{"compound": "D022 Pd3Nb", "method": "r²SCAN", "current spin polarization P (majority minus minority) [%]": 0.0}
{"compound": "Nb4C2PCl2", "space_group": "No. 160", "method": "r²SCAN+rVV10", "current spin polarization P (majority minus minority) [%]": 0.0, "√⟨v_F²⟩ [10⁵ m/s]": 5.82, "smallest principal plasma frequency [eV]": 0.72, "ρλ figure of merit [10⁻¹⁶ Ω m²]": 18.6, "resistivity–mean free path product along the most favorable axis [10⁻¹⁶ Ω m²]": 12.6, "(ρλ)_max (worst axis) [10⁻¹⁶ Ω m²]": 351.0}
{"compound": "AlCu42Ni8Pa14", "space_group": "No. 174", "method": "r²SCAN", "current spin polarization P (majority minus minority) [%]": 0.0, "smallest principal plasma frequency [eV]": 0.88, "maximum directional plasma frequency ωp,max [eV]": 0.98, "ρλ figure of merit [10⁻¹⁶ Ω m²]": 52.0, "resistivity–mean free path product along the most favorable axis [10⁻¹⁶ Ω m²]": 47.2, "(ρλ)_max (worst axis) [10⁻¹⁶ Ω m²]": 54.7}
{"compound": "CuRuLa4I2", "space_group": "No. 166", "method": "r²SCAN", "current spin polarization P (majority minus minority) [%]": 3, "smallest principal plasma frequency [eV]": 0.79, "maximum directional plasma frequency ωp,max [eV]": 2.32, "ρλ figure of merit [10⁻¹⁶ Ω m²]": 42.3, "resistivity–mean free path product along the most favorable axis [10⁻¹⁶ Ω m²]": 30.4, "(ρλ)_max (worst axis) [10⁻¹⁶ Ω m²]": 195.8}
{"compound": "TcKO3", "space_group": "No. 221", "method": "GGA-PBEsol", "current spin polarization P (majority minus minority) [%]": 0.0}
{"compound": "TiMoB4", "space_group": "P6/mmm", "method": "r²SCAN", "current spin polarization P (majority minus minority) [%]": 0.0, "smallest principal plasma frequency [eV]": 5.63, "maximum directional plasma frequency ωp,max [eV]": 6.75, "ρλ figure of merit [10⁻¹⁶ Ω m²]": 7.7, "resistivity–mean free path product along the most favorable axis [10⁻¹⁶ Ω m²]": 7.0, "(ρλ)_max (worst axis) [10⁻¹⁶ Ω m²]": 9.5}
{"compound": "YNiBC", "space_group": "P4/nmm", "method": "r²SCAN", "current spin polarization P (majority minus minority) [%]": 0.0, "smallest principal plasma frequency [eV]": 3.26, "maximum directional plasma frequency ωp,max [eV]": 3.43, "ρλ figure of merit [10⁻¹⁶ Ω m²]": 26.4, "resistivity–mean free path product along the most favorable axis [10⁻¹⁶ Ω m²]": 26.4, "(ρλ)_max (worst axis) [10⁻¹⁶ Ω m²]": 26.4}
{"compound": "AlB2-type YSi2", "method": "r²SCAN", "current spin polarization P (majority minus minority) [%]": 0.0}
{"compound": "Lu3Ni3Pb2", "space_group": "Cmcm", "method": "r²SCAN+rVV10", "current spin polarization P (majority minus minority) [%]": 0.0, "√⟨v_F²⟩ [10⁵ m/s]": 4.72, "ρλ figure of merit [10⁻¹⁶ Ω m²]": 16.4, "resistivity–mean free path product along the most favorable axis [10⁻¹⁶ Ω m²]": 10.5, "maximum directional plasma frequency ωp,max [eV]": 5.39}
{"compound": "Be2CuRu", "space_group": "No. 123", "method": "r²SCAN", "current spin polarization P (majority minus minority) [%]": 0.0}
{"compound": "Zr2TiSb", "space_group": "I-4", "method": "r²SCAN", "current spin polarization P (majority minus minority) [%]": 0.0, "smallest principal plasma frequency [eV]": 1.21, "maximum directional plasma frequency ωp,max [eV]": 1.33, "ρλ figure of merit [10⁻¹⁶ Ω m²]": 49.2, "resistivity–mean free path product along the most favorable axis [10⁻¹⁶ Ω m²]": 44.5, "(ρλ)_max (worst axis) [10⁻¹⁶ Ω m²]": 52.0}
{"compound": "Ta2PbS4", "space_group": "No. 166", "method": "r²SCAN", "current spin polarization P (majority minus minority) [%]": 0.0, "smallest principal plasma frequency [eV]": 2.05, "maximum directional plasma frequency ωp,max [eV]": 4.79, "ρλ figure of merit [10⁻¹⁶ Ω m²]": 16.0, "resistivity–mean free path product along the most favorable axis [10⁻¹⁶ Ω m²]": 12.0, "(ρλ)_max (worst axis) [10⁻¹⁶ Ω m²]": 47.4}
{"compound": "W2VB4", "space_group": "No. 71", "method": "r²SCAN", "current spin polarization P (majority minus minority) [%]": 0.0, "smallest principal plasma frequency [eV]": 5.60, "maximum directional plasma frequency ωp,max [eV]": 5.90, "average ρλ product [10⁻¹⁶ Ω m²]": 8.9, "resistivity–mean free path product along the most favorable axis [10⁻¹⁶ Ω m²]": 8.4, "(ρλ)_max (worst axis) [10⁻¹⁶ Ω m²]": 9.3}
{"compound": "RuScB2", "space_group": "No. 62", "method": "r²SCAN", "current spin polarization P (majority minus minority) [%]": 0.0, "smallest principal plasma frequency [eV]": 1.82, "maximum directional plasma frequency ωp,max [eV]": 2.07, "ρλ figure of merit [10⁻¹⁶ Ω m²]": 25.2, "resistivity–mean free path product along the most favorable axis [10⁻¹⁶ Ω m²]": 23.7, "(ρλ)_max (worst axis) [10⁻¹⁶ Ω m²]": 28.9}
{"compound": "Sc2Y3Si3", "space_group": "No. 193", "method": "r²SCAN", "current spin polarization P (majority minus minority) [%]": 0.0, "smallest principal plasma frequency [eV]": 1.82, "maximum directional plasma frequency ωp,max [eV]": 1.92, "ρλ figure of merit [10⁻¹⁶ Ω m²]": 35.5, "resistivity–mean free path product along the most favorable axis [10⁻¹⁶ Ω m²]": 29.3, "(ρλ)_max (worst axis) [10⁻¹⁶ Ω m²]": 39.7}
{"compound": "Au7Cu2PtCoO2", "space_group": "No. 160", "method": "r²SCAN+rVV10", "current spin polarization P (majority minus minority) [%]": 0.0, "√⟨v_F²⟩ [10⁵ m/s]": 8.72, "smallest principal plasma frequency [eV]": 1.16, "ρλ figure of merit [10⁻¹⁶ Ω m²]": 13.3, "resistivity–mean free path product along the most favorable axis [10⁻¹⁶ Ω m²]": 9.1, "(ρλ)_max (worst axis) [10⁻¹⁶ Ω m²]": 195.4}